Computed values

1. Ba₂MnTe₃ (No. 62): r2SCAN+rVV10 Ba a-axis RMS displacement at 298 K 0.122 angstrom, rms displacement of Ba along the b axis at 298 K 0.110 angstrom, rms displacement of Ba along c at 298 K 0.119 angstrom, Mn a-axis RMS displacement at 298 K 0.119 angstrom, rms displacement of Mn along the b axis at 298 K 0.114 angstrom, rms displacement of Mn along c at 298 K 0.120 angstrom
2. AgZn₂F₅ (No. 63): r2SCAN Ag a-axis RMS displacement at 298 K 0.106 angstrom, rms displacement of Ag along the b axis at 298 K 0.167 angstrom, rms displacement of Ag along c at 298 K 0.175 angstrom, Zn a-axis RMS displacement at 298 K 0.094 angstrom, rms displacement of Zn along the b axis at 298 K 0.110 angstrom, rms displacement of Zn along c at 298 K 0.100 angstrom
3. Co₂MnSe₄ (No. 12): r2SCAN Se a-axis RMS displacement at 298 K 0.087 angstrom, rms displacement of Se along the b axis at 298 K 0.080 angstrom, rms displacement of Se along c at 298 K 0.080 angstrom
4. Mn-cordierite (Mn₂Al₄Si₅O₁₈): r2SCAN+U Si a-axis RMS displacement at 298 K 0.066 angstrom, rms displacement of Si along the b axis at 298 K 0.066 angstrom, rms displacement of Si along c at 298 K 0.070 angstrom, O a-axis RMS displacement at 298 K 0.093 angstrom, rms displacement of O along the b axis at 298 K 0.092 angstrom, rms displacement of O along c at 298 K 0.101 angstrom